First-principles data

BeAlF5 (P321, No. 150); r2SCAN+rVV10; unit-cell volume: 163.5 Å³; number of atoms in the cell: 14; volume per atom: 11.68 Å³
BaCuSn2 (Cmcm, No. 63); r²SCAN; unit-cell volume (Z = 4): 438.6 Å³
MgZn12Ga6 (R-3, No. 148); r²SCAN; unit-cell volume (hexagonal axes, Z = 3): 889.8 Å³
SrMgPd2Ga (I-4m2, No. 119); vdW-DF3-opt2; unit-cell volume: 207.4 Å³; number of formula units Z: 2
NdY3S6 (P21/m, No. 11); GGA-PBEsol; unit-cell volume (20 atoms): 455.5 Å³; volume per atom: 22.78 Å³
Sn2Ge2Si3 (R3m, No. 160); SCAN; unit-cell volume (hexagonal axes, 42 atoms): 1041 Å³
Rb2HgO2 (I4/mmm, No. 139); PET-OMat-S (machine-learned potential); unit-cell volume: 260.2 Å³; number of formula units Z: 2; volume per atom: 26.02 Å³
HfPtSi (F-43m, No. 216); r²SCAN; unit-cell volume: 223.8 Å³; number of formula units Z: 4
Sr7Sb2O12 (R32); r²SCAN; unit-cell volume (hexagonal axes): 984.1 Å³; number of formula units Z: 3
NiCu2 (P-3m1, No. 164); GGA-PBEsol; unit-cell volume (Z = 1): 32.76 Å³
rutile RuO2; GGA-PBE; unit-cell volume (Z = 2): 63.78 Å³
CaF2 (Pmc21, No. 26); GGA-PBEsol; unit-cell volume: 83.67 Å³; number of atoms in the cell: 6; volume per atom: 13.94 Å³
OsSi (F-43m, No. 216); r2SCAN+rVV10; unit-cell volume: 151.3 Å³; number of atoms in the cell: 8
BiPS4 (Ibca, No. 73); HSE; unit-cell volume: 2414 Å³; number of atoms in the cell: 96
NbPd2Al (P4/mmm, No. 123); HSE; unit-cell volume (4 atoms): 60.00 Å³; volume per atom: 15.00 Å³
TaSF2 (P4/mmm, No. 123); GGA-PBE; unit-cell volume (4 atoms): 79.00 Å³; volume per atom: 19.75 Å³